Calculated properties

## eta-Ni₆W₆C
r²SCAN results
electron–phonon mass-enhancement parameter λ: 0.34
Σλ_ν/λ for the three lowest phonon branches (ν = 1–3): 3 %
superconducting critical temperature Tc: 0.00 K
anisotropic Tc: 0.00 K
electronic heat capacity coefficient renormalised by electron-phonon coupling: 33 mJ/(K² mol of formula units)
DOS at EF summed over both spin channels: 0.79 per eV per atom

## MoTa₂O₈ [Cmm2]
DD-r2SCANH with spin-orbit coupling results
calculated band-gap energy: 3.11 eV

## LaSbS [P4/nmm]
r2SCAN+rVV10 results
La–S nearest-neighbor distance: 2.91 angstrom
smallest antimony–antimony separation d_min: 2.95 angstrom

## tetragonal HfSrO₃
r²SCAN results
remark: has imaginary modes
high-frequency dielectric constant: 4.09
optical refractive index: 2.02
birefringence Δn: 0.027
normal-incidence reflectivity from ε∞: 0.114
clamped-ion polarisability: 8.28 Å³ per formula unit
highest polar longitudinal optical phonon frequency: 735 cm-1

## Ti₄CP₂N [P3̄m1]
r²SCAN results
average Bader volume per Ti atom: 8.7 Å³
average Bader volume per C atom: 13.5 Å³
average Bader volume per P atom: 19.3 Å³
average Bader volume per N atom: 12.2 Å³

## BaHgO2 [R-3m]
G0W0 with spin-orbit coupling results
calculated band-gap energy: 4.61 eV

## LaSbO [I4/mmm]
r²SCAN results
remark: metallic, and in good metals electrons carry most of the heat
ratio of bulk modulus to shear modulus: 2.27
longitudinal wave velocity: 4.44 km s⁻¹
transverse speed of sound: 2.34 km s⁻¹
average elastic wave velocity vm: 2.61 km s⁻¹
Debye temperature θD: 269 K
minimum lattice contribution to the thermal conductivity: 0.61 W/(m·K)

## Gd3ONSe2 [C2/m]
r²SCAN results
energy offset ΔE to the next same-spin valence band: 0.00 eV

## La₆As₂P₃S [C2/m]
r2SCAN+rVV10 results
plasma frequency ωp: 2.79 eV
√⟨v_F²⟩: 6.37 ×10⁵ m/s
figure of merit ρ0λ: 40.9 ×10⁻¹⁶ Ω m²
smallest intraband plasma frequency: 2.54 eV
ħω_p (max): 2.97 eV
best-axis ρλ: 36.5 ×10⁻¹⁶ Ω m²

## Sn₄Pt₄Y₃ [Immm]
r²SCAN results
electron occupation of the 4d subshell per yttrium atom: 2.0
centre of gravity of the occupied Y 4d states with respect to the Fermi energy: -2.72 eV
electron occupation of the 5d subshell per platinum atom: 9.1
centre of gravity of the occupied Pt 5d states with respect to the Fermi energy: -3.43 eV
electron occupation of the 5s subshell per tin atom: 1.3
centre of gravity of the occupied Sn 5s states with respect to the Fermi energy: -8.27 eV

## Ti₂CeSr₂O₇ [I4/mmm]
HSE results
largest unsigned sphere-projected magnetic moment among cerium sites: 0.97 μ_B
largest unsigned sphere-projected magnetic moment among titanium sites: 0.29 μ_B

## CuLi₂O₂ [C2/m]
r2SCAN and HSE06 results
frequency of the strongest IR mode: 476 cm-1
integrated intensity of the strongest infrared absorption band: 856 km/mol
infrared intensity sum: 2357 km/mol
highest polar longitudinal optical phonon frequency: 719 cm-1